Reported measurements

| compound | Sommerfeld coefficient [mJ/(mol K²)], measured |
|---|---|
| LuNi2B2C | 20 |
| NbC0.961 (powder, pressed powder heated in He at 1700 C) | 2.8 |
| PrRu4As12 (filled skutterudite, approximate, from normal-state C/T vs T^2 fit) | 70 |
| SrPt4Ge12 (Im-3, filled skutterudite) | 41 |
| EuOs4Sb12 (Im-3, filled skutterudite) | 135 |
| Nb0.75Mo0.25 (Im-3m, bcc) | 4.5 |
| Mn2B | 14 |
| UNi2Al3 | 140 |
| Hf (hex) | 2.2 |
| Fe (α (bcc), 1 to 4 K) | 5 |
| Y0.7Th0.3C1.58 (I-43d, sesquicarbide, Pu2C3 type) | 4.7 |
| UAl2 (zero field, at 0 K) | 142 |
| Sc (low temperature) | 11 |
| Ti0.75Nb0.25 | 8.4 |
| YbAlB4 (Cmmm, β, ThMoB4 type) | 300 |
| CeSi1.9 | 151 |
| In | 1.8 |
| Nb0.2Mo0.8 (bcc) | 1.5 |
| YbAlB4 (α, approximate, low-temperature value) | 130 |
| Y (α) | 7.9 |
| Mg | 1.3 |
| CeSn3 (cubic, low-temperature value, in 10 T field along [110]) | 59 |
| Ti0.5Nb0.5 (normal state) | 11 |
| CeRh2Si2 (normal state, extrapolated to 0 K) | 21 |
| Tm | 20 |
| V (bcc) | 9.9 |
| NbC0.98 (Fm-3m, B1 (NaCl type)) | 2.8 |
| UN (Fm-3m, NaCl type) | 49 |
| UCo2Ge2 (HT modification) | 62 |
| Pb | 2.9 |